Simulation summary

Te (10-10) (P3$_1$21) covered by Ag (111) (Fm-3m) by r2SCAN+rVV10 -> shortest film–substrate distance 2.65 Å, interface dipole 0.0919 eV
BaSrTi$_2$O$_6$ (110) (I4mm) [perovskite (100)] covered by Pd (100) (Fm-3m) by r2SCAN+rVV10 -> shortest film–substrate distance 2.14 Å, interface dipole 0.59 eV
Ba$_2$PdF$_6$ (100) (Cmce) covered by Rh (100) (Fm-3m) by r2SCAN+rVV10 -> shortest film–substrate distance 2.09 Å, interface dipole 0.394 eV
La$_2$SiO$_5$ (10-1) (P2$_1$/c) covered by NbGa$_3$ (101) (I4/mmm) by r2SCAN+rVV10 -> shortest film–substrate distance 2.00 Å, interface dipole 1.31 eV
P63/mmc RhTe(10-11) on Fm-3m CaF2(111) by r2SCAN+rVV10 -> shortest film–substrate distance 2.31 Å, interface dipole 1.04 eV
Au$_2$O$_3$ (010) (Fdd2) covered by Ni$_3$Sn$_4$ (100) (C2/m) by r2SCAN+rVV10 -> shortest film–substrate distance 1.86 Å, interface dipole -1.86 eV
PbO (100) (Pbcm) covered by La (0001) (P6$_3$/mmc) by r2SCAN+rVV10 -> shortest film–substrate distance 2.44 Å, interface dipole 0.79 eV
Fm-3m Au(111) on Ima2 Ca2Al2O5(010) by r2SCAN+rVV10 -> shortest film–substrate distance 2.18 Å, interface dipole 0.515 eV
SiC$_2$N$_4$ (111) (Pn-3m) covered by ZrIr$_3$ (111) (Pm-3m) by r2SCAN+rVV10 -> shortest film–substrate distance 2.16 Å
GaSe (0001) (P6$_3$/mmc) covered by Ta$_2$Se (001) (P4/nmm) by r2SCAN+rVV10 -> shortest film–substrate distance 3.59 Å, interface dipole -0.15 eV
CsCuO (100) (Cmcm) covered by SiO$_2$ (01-11) (P3$_2$21) by r2SCAN+rVV10 -> shortest film–substrate distance 1.61 Å
BaTiO$_3$ (100) (P4mm) covered by Ni$_2$In$_3$ (01-11) (P-3m1) by r2SCAN+rVV10 -> shortest film–substrate distance 1.98 Å, interface dipole -0.0236 eV
Zr$_2$N$_2$S (0001) (P6$_3$/mmc) covered by WN (0001) (P-6m2) by r2SCAN+rVV10 -> shortest film–substrate distance 2.03 Å, interface dipole 1.33 eV
P4/mmm FePt(100) on Cm InGa3N4(010) [wurtzite (11-20)] by r2SCAN+rVV10 -> shortest film–substrate distance 2.05 Å, interface dipole 0.24 eV
FeP$_2$ (010) (Pnnm) covered by ZrSi$_2$ (010) (Cmcm), coincidence cell 3 by r2SCAN+rVV10 -> shortest film–substrate distance 2.48 Å, interface dipole -1.77 eV
GaP (100) (F-43m) covered by MgAl$_2$O$_4$ (100) (Fd-3m), coincidence cell 2 by r2SCAN+rVV10 -> shortest film–substrate distance 1.91 Å, interface dipole 0.644 eV